DFT (r2SCAN) predicts that monoclinic Nb2OF8 (space group C2/m, no. 12) has an average volume per atom of 14 Å^3/atom. DFT (r2SCAN) gives orthorhombic YCuGa (space group Pnma, no. 62) an average Bader volume per Y atom of 15.8 Å3, an average Bader volume per Cu atom of 19.1 Å3 and an average Bader volume per Ga atom of 21.5 Å3.